| formula | symmetry | functional | remark | mean electron mass [electron masses] |
|---|---|---|---|---|
| C6H4BClF3PO2 | C2/c | r2SCAN+D3(BJ)-ATM | - | 6.00 |
| C16H14Cl2N2O2 | P-1 | r2SCAN+rVV10 | - | 5.10 |
| scheelite lutetium orthoniobate | I41/a | WC | doubtful | 2.12 |
| SbPO2Cl6 | P21/c | r2SCAN+rVV10 | - | 2.20 |